First-principles data

[DFT-r2SCAN] Hg₂ZnSe₂Te (I-4m2, tetragonal): unit cell volume (Z = 2) = 347.5 Å³
[revTPSS] Mn₃Ga (Pm-3m, cubic): volume of the unit cell (Z = 1) = 46.78 Å³
[PET-OMat-S (machine-learned potential)] HfTaCSb (P-6m2, hexagonal): volume of the unit cell = 133.4 Å³, number of atoms in the cell = 8
[DFT-r2SCAN] ScAg3In2 (P-62m): unit cell volume = 119.4 Å³, number of formula units Z = 1, volume per atom = 19.90 Å³